DFT-LDA gives C2 Hf1 Zr1 in R-3m a unit cell volume (hexagonal axes) of 146.6 Å³ and a number of formula units Z of 3.